Computed values

cubic perovskite AgZnF3, n-type carriers
functional: r2SCAN+SOC
maximum power factor divided by relaxation time at 300 K: 2.8 ×10¹⁰ W/(m K² s)
maximum power factor divided by relaxation time at 600 K: 7.7 ×10¹⁰ W/(m K² s)
maximum power factor divided by relaxation time at 900 K: 14 ×10¹⁰ W/(m K² s)

Ge2P2S6 [Pc, monoclinic], n-type carriers
functional: r2SCAN+SOC
maximum power factor divided by relaxation time at 300 K: 7.6 ×10¹⁰ W/(m K² s)
maximum power factor divided by relaxation time at 600 K: 16 ×10¹⁰ W/(m K² s)
maximum power factor divided by relaxation time at 900 K: 21 ×10¹⁰ W/(m K² s)

LaInPO [R-3m, rhombohedral], valence-band holes
functional: r2SCAN+SOC
maximum power factor divided by relaxation time at 300 K: 7.3 ×10¹⁰ W/(m K² s)
maximum power factor divided by relaxation time at 600 K: 14 ×10¹⁰ W/(m K² s)
maximum power factor divided by relaxation time at 900 K: 20 ×10¹⁰ W/(m K² s)

MgGeAs2 [I-42d], holes
functional: HSE06+SOC
maximum power factor divided by relaxation time at 300 K: 7.8 ×10¹⁰ W/(m K² s)
maximum power factor divided by relaxation time at 600 K: 26 ×10¹⁰ W/(m K² s)
maximum power factor divided by relaxation time at 900 K: 47 ×10¹⁰ W/(m K² s)

Cu2HgSnS4 [I-42m], holes
functional: HSE06+SOC
maximum power factor divided by relaxation time at 300 K: 14 ×10¹⁰ W/(m K² s)
maximum power factor divided by relaxation time at 600 K: 39 ×10¹⁰ W/(m K² s)
maximum power factor divided by relaxation time at 900 K: 68 ×10¹⁰ W/(m K² s)

α-niobium dioxide, valence-band holes
functional: r2SCAN+SOC
remark: The undoped crystal's own electrons and holes change the coefficient by 10 μV/K or more up to 10¹⁹ per cm³ at 600 K and up to 10²⁰ at 900 K, and the second set's often at heavier doping and lower temperature too. Those values, of which some even have their sign reversed, hang on the gap, and on giving electrons and holes the same relaxation time. r2SCAN usually makes a gap too narrow. HSE06 gives these bands a gap of 1.49 eV; The holes are so heavy that they may hop rather than move in bands, which the calculation assumes
maximum power factor divided by relaxation time at 300 K: 10 ×10¹⁰ W/(m K² s)
maximum power factor divided by relaxation time at 600 K: 17 ×10¹⁰ W/(m K² s)
maximum power factor divided by relaxation time at 900 K: 19 ×10¹⁰ W/(m K² s)

C10H12CdN4O4 [P-1], holes
functional: r2SCAN+SOC
remark: The holes are so heavy that they may hop rather than move in bands, which the calculation assumes
maximum power factor divided by relaxation time at 300 K: 1.4 ×10¹⁰ W/(m K² s)
maximum power factor divided by relaxation time at 600 K: 3.3 ×10¹⁰ W/(m K² s)
maximum power factor divided by relaxation time at 900 K: 5.7 ×10¹⁰ W/(m K² s)

NaErS2 [R-3m, rhombohedral], valence-band holes
functional: DFT-HSE06
highest power factor normalised by the relaxation time at 300 K with a Seebeck coefficient of magnitude no less than 100 microvolts per K: 16 ×10¹⁰ W/(m K² s)

ordered Hf0.75Zr0.25O2 [I-42m, tetragonal], valence-band holes
functional: r2SCAN+SOC
maximum power factor divided by relaxation time at 300 K: 53 ×10¹⁰ W/(m K² s)
maximum power factor divided by relaxation time at 600 K: 86 ×10¹⁰ W/(m K² s)
maximum power factor divided by relaxation time at 900 K: 100 ×10¹⁰ W/(m K² s)

GaAl(BO3)2 [R-3], electrons
functional: r2SCAN+SOC
maximum power factor divided by relaxation time at 300 K: 7.0 ×10¹⁰ W/(m K² s)
maximum power factor divided by relaxation time at 600 K: 18 ×10¹⁰ W/(m K² s)
maximum power factor divided by relaxation time at 900 K: 28 ×10¹⁰ W/(m K² s)

ZrS3 (zirconium trisulfide) [P2_1/m, monoclinic], valence-band holes
functional: r2SCAN+SOC
maximum power factor divided by relaxation time at 300 K: 16 ×10¹⁰ W/(m K² s)
maximum power factor divided by relaxation time at 600 K: 37 ×10¹⁰ W/(m K² s)
maximum power factor divided by relaxation time at 900 K: 55 ×10¹⁰ W/(m K² s)

CaBi2Se4 [R-3m, rhombohedral], n-type carriers
functional: HSE06+SOC
maximum power factor divided by relaxation time at 300 K: 2.0 ×10¹⁰ W/(m K² s)

BaMg5Si3 [Cmcm, orthorhombic], n-type carriers
functional: HSE06+SOC
maximum power factor divided by relaxation time at 300 K: 9.3 ×10¹⁰ W/(m K² s)
maximum power factor divided by relaxation time at 600 K: 26 ×10¹⁰ W/(m K² s)
maximum power factor divided by relaxation time at 900 K: 42 ×10¹⁰ W/(m K² s)

Ag2ZnSiSe4 [I-4, tetragonal], n-type carriers
functional: HSE06+SOC
maximum power factor divided by relaxation time at 300 K: 1.6 ×10¹⁰ W/(m K² s)
maximum power factor divided by relaxation time at 600 K: 4.2 ×10¹⁰ W/(m K² s)
maximum power factor divided by relaxation time at 900 K: 7.5 ×10¹⁰ W/(m K² s)

ordered Ge0.5Si0.5S2 [I-4, tetragonal], valence-band holes
functional: r2SCAN+SOC
maximum power factor divided by relaxation time at 300 K: 24 ×10¹⁰ W/(m K² s)
maximum power factor divided by relaxation time at 600 K: 44 ×10¹⁰ W/(m K² s)
maximum power factor divided by relaxation time at 900 K: 50 ×10¹⁰ W/(m K² s)

Y2WO6 (yttrium oxytungstate) [P2/c, monoclinic], valence-band holes
functional: r2SCAN+SOC
remark: The holes are so heavy that they may hop rather than move in bands, which the calculation assumes
maximum power factor divided by relaxation time at 600 K: 12 ×10¹⁰ W/(m K² s)
maximum power factor divided by relaxation time at 900 K: 12 ×10¹⁰ W/(m K² s)

K2Pb2Ge2O7 [P-3, trigonal], n-type carriers
functional: r2SCAN+SOC
highest power factor normalised by the relaxation time at 600 K with a Seebeck coefficient of magnitude no less than 100 microvolts per K: 21 ×10¹⁰ W/(m K² s)

NaBH4 [P42/nmc], holes
functional: HSE06+SOC
maximum power factor divided by relaxation time at 300 K: 13 ×10¹⁰ W/(m K² s)
maximum power factor divided by relaxation time at 600 K: 34 ×10¹⁰ W/(m K² s)
maximum power factor divided by relaxation time at 900 K: 46 ×10¹⁰ W/(m K² s)

α-(UO2)2(C2O4)(OH)2·2H2O, n-type carriers
functional: HSE06+SOC
remark: The electrons are so heavy that they may hop rather than move in bands, which the calculation assumes
maximum power factor divided by relaxation time at 300 K: 2.3 ×10¹⁰ W/(m K² s)
maximum power factor divided by relaxation time at 600 K: 1.6 ×10¹⁰ W/(m K² s)
maximum power factor divided by relaxation time at 900 K: 1.2 ×10¹⁰ W/(m K² s)

KAs4O6I [P6/mmm, hexagonal], n-type carriers
functional: r2SCAN+SOC
highest power factor normalised by the relaxation time at 300 K with a Seebeck coefficient of magnitude no less than 100 microvolts per K: 9.8 ×10¹⁰ W/(m K² s)

ZnAlBS4 [I-4, tetragonal], valence-band holes
functional: HSE06+SOC
maximum power factor divided by relaxation time at 300 K: 27 ×10¹⁰ W/(m K² s)
maximum power factor divided by relaxation time at 600 K: 51 ×10¹⁰ W/(m K² s)
maximum power factor divided by relaxation time at 900 K: 58 ×10¹⁰ W/(m K² s)

MgTa2N4 [Cmcm, orthorhombic], valence-band holes
functional: r2SCAN+SOC
remark: The undoped crystal's own electrons and holes change the coefficient by 10 μV/K or more up to 10¹⁸ per cm³ at 900 K, and the second set's often at heavier doping and lower temperature too. Those values hang on the gap, and on giving electrons and holes the same relaxation time. r2SCAN usually makes a gap too narrow. HSE06 gives these bands a gap of 1.29 eV
highest power factor normalised by the relaxation time at 300 K with a Seebeck coefficient of magnitude no less than 100 microvolts per K: 2.5 ×10¹⁰ W/(m K² s)

Ruddlesden–Popper La2Ag2Ti3O10, valence-band holes
functional: r2SCAN+SOC
maximum power factor divided by relaxation time at 300 K: 33 ×10¹⁰ W/(m K² s)
maximum power factor divided by relaxation time at 600 K: 47 ×10¹⁰ W/(m K² s)
maximum power factor divided by relaxation time at 900 K: 52 ×10¹⁰ W/(m K² s)

Ge2TeS2 [Cc, monoclinic], valence-band holes
functional: HSE06+SOC
maximum power factor divided by relaxation time at 300 K: 9.7 ×10¹⁰ W/(m K² s)
maximum power factor divided by relaxation time at 600 K: 24 ×10¹⁰ W/(m K² s)
maximum power factor divided by relaxation time at 900 K: 34 ×10¹⁰ W/(m K² s)